Computed values

Task: estimate the hybrid DFT (HSE06) result for hexagonal SrPdP in #194.
Answer: unit cell volume (Z = 2) 132.1 Å³